La2NiFeO6 (R-3)
functional: DFT-r2SCAN
ρ_calc: 6.98 g/cm^3
E_compound − E_competing phases: 1 meV per atom
E_coh per atom: 6.06 eV atom⁻¹
N(E_F): 0.02 per eV per atom

AgBr (P-3m1)
functional: vdW-DF-cx
ρ_calc: 5.79 g/cm^3
E_compound − E_competing phases: 44 meV per atom
lab value: AgBr (bromyrite, Fm-3m): density 6.473 g/cm³ (298 K)

RuPSe (P21/c)
functional: DFT-r2SCAN
ρ_calc: 7.12 g/cm^3
E_coh per atom: 4.61 eV atom⁻¹
lab value: density 7.14 g/cm³ (arsenopyrite type, 298 K, X-ray density)

L10 CoNi (P4/mmm)
functional: DFT-r2SCAN
ρ_calc: 9.20 g/cm^3
E_compound − E_competing phases: 3 meV per atom
E_coh per atom: 4.68 eV atom⁻¹
N(E_F): 0.61 per eV per atom

Cs2FeO3 (C2/c)
functional: r2SCAN+U
ρ_calc: 5.27 g/cm^3
E_compound − E_competing phases: 53 meV per atom

α-ThC2
functional: r2SCAN+rVV10
ρ_calc: 9.14 g/cm^3
E_compound − E_competing phases: -66 meV per atom
E_coh per atom: 7.69 eV atom⁻¹
N(E_F): 0.33 per eV per atom
lab value: density 8.96 g/cm³ (monoclinic), cohesive energy 7.35 eV per atom (monoclinic, atomization energy from thermochemical data at 298 K)

Li2CoF6 (P42/mnm)
functional: r2SCAN+U
ρ_calc: 3.48 g/cm^3
E_compound − E_competing phases: -65 meV per atom

FeOF (Pca21)
functional: r2SCAN+rVV10
ρ_calc: 4.72 g/cm^3
E_compound − E_competing phases: -8 meV per atom
E_coh per atom: 5.03 eV atom⁻¹
lab value: FeOF (rutile, P42/mnm): density 4.58 g/cm³ (X-ray density, X-ray cell)

LiLuHg6 (P-6m2)
functional: DFT-r2SCAN
ρ_calc: 12.99 g/cm^3
E_compound − E_competing phases: 0 meV per atom
E_coh per atom: 1.35 eV atom⁻¹
N(E_F): 0.36 per eV per atom

Sr2FeWO6 (P4cc)
functional: r2SCAN+U
ρ_calc: 6.55 g/cm^3
E_compound − E_competing phases: 65 meV per atom

CsZnNiF6 (Imma)
functional: r2SCAN+U
ρ_calc: 4.61 g/cm^3

LiMgCdIn (I4/mmm)
functional: DFT-r2SCAN
ρ_calc: 5.21 g/cm^3
E_coh per atom: 1.89 eV atom⁻¹
N(E_F): 0.31 per eV per atom